First-principles data

We ran DFT (r2SCAN) on orthorhombic Er2ReC2 (space group Pnma) and found that its elastic constant (C44) is 58.7 GPa, its elastic constant (C55) is 100 GPa and its elastic constant (C66) is 74.3 GPa.

We ran DFT (r2SCAN) on orthorhombic WRu3 (space group Pmm2) and found that its elastic constant (C44) is 165 GPa, its elastic constant (C55) is 163 GPa and its elastic constant (C66) is 175 GPa.

We ran r²SCAN+rVV10 on monoclinic Ba3Sn2P4 (space group P21/c) and found that its elastic constant (C46) is 9.2 GPa.

We ran DFT (r2SCAN) on rhombohedral SnVS2 (space group R-3m) and found that its elastic constant (C11) is 99.3 GPa, its elastic constant (C12) is 31.9 GPa, its elastic constant (C13) is 33.9 GPa, its elastic constant (C33) is 179 GPa, its elastic constant (C44) is 12.8 GPa and its elastic constant (C14) is -0.4 GPa.

We ran DFT (r2SCAN) on monoclinic La8Sc2In (space group C2/m) and found that its elastic constant (C44) is 27.2 GPa, its elastic constant (C55) is 13.8 GPa, its elastic constant (C66) is 24.4 GPa, its elastic constant (C15) is -5.6 GPa, its elastic constant (C25) is -0.4 GPa and its elastic constant (C35) is 6.1 GPa.

When cubic dysprosium dialuminide (space group Fd-3m) is calculated with DFT (r2SCAN), the elastic constant (C11) is 192 GPa, the elastic constant (C12) is 35.2 GPa and the elastic constant (C44) is 60.6 GPa.

We ran DFT (r2SCAN) on SmPt4In (space group F-43m) and found that its elastic constant (C11) is 229 GPa, its elastic constant (C12) is 147 GPa and its elastic constant (C44) is 71.1 GPa.

When hexagonal LaCuZn4 (space group P-6m2) is calculated with DFT (r2SCAN), the elastic constant (C11) is 131 GPa, the elastic constant (C12) is 67.3 GPa, the elastic constant (C13) is 55.3 GPa, the elastic constant (C33) is 166 GPa and the elastic constant (C44) is 51.4 GPa.

We ran r²SCAN+U on orthorhombic Ni(O2)F (space group C2221) and found that its elastic constant (C44) is 71.9 GPa, its elastic constant (C55) is 57.7 GPa and its elastic constant (C66) is 10.9 GPa.

When orthorhombic WMo (space group Imma) is calculated with DFT (r2SCAN), the elastic constant (C44) is 173 GPa, the elastic constant (C55) is 128 GPa and the elastic constant (C66) is 129 GPa.

We ran DFT (r2SCAN) on monoclinic Mn5Fe5Ga2 (space group C2/m) and found that its elastic constant (C11) is 159 GPa, its elastic constant (C12) is 98.7 GPa, its elastic constant (C13) is 95.9 GPa, its elastic constant (C22) is 168 GPa, its elastic constant (C23) is 109 GPa and its elastic constant (C33) is 134 GPa.

When orthorhombic Sc5Zr5Bi6 (space group Amm2) is calculated with DFT (r2SCAN), the elastic constant (C11) is 175 GPa, the elastic constant (C12) is 40.3 GPa, the elastic constant (C13) is 35.5 GPa, the elastic constant (C22) is 143 GPa, the elastic constant (C23) is 77.4 GPa and the elastic constant (C33) is 139 GPa.